First-principles data

Ti6Pt7Al16 (space group Fm-3m), (110) surface, ending in Ti (out of Ti2Al2) over Ti2Pt3Al8, Ti2Al2 and 2 Al; r2SCAN meta-GGA; work function φ: 4.47 eV
C₇H₃N₂O₆Rb (space group #15); r2SCAN+rVV10; hydrostatic pressure coefficient of the energy gap: -26.5 meV/GPa; calculated V(dE_g/dV): 0.40 eV; calculated a_V (lowest direct gap): 0.29 eV; bulk modulus (K): 15.1 GPa